CaSi2O5 (P-1), N on O's site, site 2i at 0.48 0.28 0.12; r2SCAN with HSE06 band edges; ZPL energy for electron capture by the 0 charge state 4.92 eV; dFC (electron capture, initial charge state 0) 1.61 eV; mean phonon energy of the q → q − 1 electron-capture transition with q = 0 80 meV; lower limit on the Huang–Rhys factor for electron capture by a center of charge 0 20.2; PL peak position for radiative electron capture by the 0 charge state 3.31 eV
rock-salt zinc telluride; r2SCAN meta-GGA; formation energy per atom -0.23 eV/atom [observed: ZnTe (F-43m): formation enthalpy = -28.1 kcal/mol (298 K)]
cubic LuPd3 (Pm-3m); r2SCAN meta-GGA; formation energy per atom -0.89 eV/atom
orthorhombic YCoGa (Pnma); r2SCAN meta-GGA; elastic modulus c44 52.0 GPa; elastic modulus c55 50.9 GPa; elastic modulus c66 51.3 GPa
monoclinic Gd3(BO3)2F3 (C2/c); r2SCAN meta-GGA; ΔE_hull 16 meV/atom; E_coh per atom 6.76 eV/atom; density ρ 6.63 g/cm³ [observed: density = 6.628 g/cm³ (single crystal, 293 K, X-ray density, single-crystal X-ray diffraction)]
RhBO3 (R-3c); r2SCAN meta-GGA; electron DOS mass mde 4.3 mₑ; effective density of states at the conduction band edge at 300 K 2.2e+20 cm^-3; CB1–CB2 separation 0.61 eV; hole effective mass mp* 3.2 mₑ; mdh* 11 mₑ; NV (300 K) 9.6e+20 cm^-3
triclinic CrPt4 (P-1), -1.2% isotropic strain within the (100) plane; DFT-LDA; density of states N(E) averaged over approximately EF ± 0.4 eV 1.193 states/eV per atom; largest on-site spin moment 2.120 μB
tetragonal CaPb (P4/mmm), (101) surface plane, 11.2 Å thick; DFT-LDA; WF 3.68 eV
MgMoF6 (R-3); r2SCAN+U and HSE06; high-frequency dielectric constant ε∞ 2.21; ionic permittivity 3.15; refr. index 1.49; double refraction 0.011; reflectance in the transparent region below the gap 0.038; high-frequency polarizability α∞ 7.27 Å³ per formula unit
hexagonal rubidium magnesium fluoride, native Mg interstitial; r2SCAN with HSE06 band edges (remark: further charges may be stable); spectral width of the emission at T = 300 K (h⁺ capture, initial q = +1) 0.75 eV
hexagonal HfGe (P6_3/mmc); MACE-MPA-0 (machine-learned potential) (remark: doubtful: it relaxed to a cell whose proportions differ from the given one's by over 8%); cell volume per atom 19.9 Å³/atom
monoclinic WMo2O8 (C2/m); DFT-LDA (remark: doubtful: it includes the strain energy of another functional's geometry); formation energy per atom -2.25 eV/atom
melt-quenched amorphous AlSiTiOx (Al:Si:Ti = 70:22:8); r2SCAN+rVV10 (remark: a learned potential made the glass); κ_min (Cahill-Pohl, 300 K) 1.3 W/m-K; κ_min (Cahill-Pohl, high-T limit) 1.7 W/m-K; compressional wave velocity 7.24 km/s; transverse sound velocity vt 4.03 km/s
tetragonal K2MgH4 (I4/mmm); r2SCAN shifted to the HSE06 gap; refractive index in the long-wavelength limit 1.70; high-frequency dielectric constant ε∞ 2.87; RI at 589 nm 1.74; Δn (long-wavelength limit) 0.002; birefringence at a wavelength of 589 nm 0.001; Abbe number Vd 23
Sc3GaTe2 (C2/m); r2SCAN meta-GGA; average Bader charge of Sc 1.55 e; average Bader charge of Ga -1.93 e; average Bader charge of Te -1.35 e
trigonal LiHf2N3 (P-3m1); RPA@r2SCAN; formation energy per atom -1.62 eV/atom
tetragonal CrNbF6 (I4/mmm); r2SCAN+U; average Bader charge of Cr 1.67 e; average Bader charge of Nb 2.75 e; average Bader charge of F -0.74 e
cubic CuBr(100)/tetragonal AlGaAs2(001) [zincblende (100)] heterointerface, lattice match 4; HSE06 hybrid DFT (remark: not checked against measurements); valence band offset Ev(CuBr) − Ev(AlGaAs2) 0.12 eV; conduction band offset Ec(CuBr) − Ec(AlGaAs2) 0.54 eV
tetragonal Tl6SI4 (P4/mnc); r2SCAN and r2SCAN+rVV10; static εr 17.7
monoclinic C18H8Ag3N3O3 (C2/c); r2SCAN+rVV10 shifted to the HSE06 gap; threshold energy for direct absorption of 1 per micrometer 2.99 eV; theoretical onset–gap separation (E_onset − E_gap) 0.10 eV; threshold energy for direct absorption of 10 per micrometer 3.48 eV; direct-transition absorption coefficient α(589 nm) 0.00 per μm; theoretical maximum power conversion efficiency of a 0.5 μm thick solar cell from direct absorption 4.5 %
cubic Pu3SnC (Pm-3m); r2SCAN meta-GGA; formation energy per atom -0.56 eV/atom
V5S4 (I4/m), dilute Zn solute; r2SCAN meta-GGA (remark: it replaces S; with a chemical potential of -2.64 eV for the replaced atom); heat of solution with respect to the pure elemental solute 0.82 eV
monoclinic Ca2WMoO6 (P2_1/c); r2SCAN+U; shortest W–O bond length 1.93 Å; shortest Mo–O bond length 2.11 Å; shortest Ca–O bond length 2.30 Å
orthorhombic ScZr2NiAg2Al3 (Amm2); r2SCAN meta-GGA; EFG tensor eigenvalue Vzz for Sc -1.94 ×10²¹ V/m²; asymmetry parameter η of the Sc EFG tensor 0.13; magnitude of e²qQ/h at the Sc site 10.3 MHz; Sc NQR frequency ν_NQR (highest line) 2.20 MHz; EFG tensor eigenvalue Vzz for Zr -4.28 ×10²¹ V/m²; asymmetry parameter η of the Zr EFG tensor 0.43